crystal; symmetry; functional; remark; result
Ca5S6Sr; C2/m; r2SCAN; -; "unit cell volume 572.4 Å³; number of atoms in the cell 24"
AsBIn5N5; Cm; r2SCAN; doubtful: the cells may differ in a second way, such as a distortion that only some of them made, so their differences needn't come from the stated change; "conventional cell volume 396.1 Å³; number of formula units Z 2; volume per atom 16.50 Å³"